DFT results

Task: estimate the r2SCAN+rVV10 result for C12H14FeN4O6 (space group P-1).
Answer: energy above the convex hull 184 meV/atom, cohesive energy 4.92 eV atom⁻¹ and density 1.79 g cm⁻³